Simulation summary

According to r2SCAN+U, ZnSc2CrO6 (space group R3) has a unit cell volume (hexagonal axes) of 321.9 Å³ and a number of formula units Z of 3. At the HSE06 level, rhombohedral InGa₆As₇ (space group R3m) shows a unit cell volume (hexagonal axes) of 990.2 Å³ and a number of atoms in the cell of 42. According to revPBE+D3, defect chalcopyrite ZnGa₂Se₄ (space group I4̄) has a unit cell volume (14 atoms) of 325.5 Å³. At the PBE level, monoclinic InAlGa₂As₄ (space group Cm) shows a unit cell volume (16 atoms) of 401.6 Å³. At the r2SCAN level, Sc2RuIr (space group P4/mmm) shows a unit cell volume (Z = 1) of 65.83 Å³ and a volume per atom of 16.46 Å³. According to r2SCAN, tetragonal Zr₄GaSi (space group I422) has a unit cell volume of 238.6 Å³ and a number of formula units Z of 2. According to HSE06, rhombohedral Cu₈In₃Sn (space group R3m) has a unit cell volume (hexagonal axes) of 548.1 Å³ and a number of formula units Z of 3. At the r2SCAN+U level, monoclinic SrCrRhO₄ (space group P2₁/m) shows a unit cell volume of 364.3 Å³ and a number of atoms in the cell of 28. According to PBE, RuV4TaO12 (space group Cmmm) has a unit cell volume of 375.9 Å³, a number of formula units Z of 2 and a volume per atom of 10.44 Å³. At the PET-OMAD-S (machine-learned potential) level, monoclinic AlP (space group C2/m) shows a unit cell volume (8 atoms) of 167.8 Å³ and a volume per atom of 20.98 Å³. According to PBE, cubic Rb₂TeI₆ has a unit cell volume (36 atoms) of 1699 Å³. At the r2SCAN level, khatyrkite (Al₂Cu) shows a unit cell volume of 172.5 Å³ and a number of formula units Z of 4.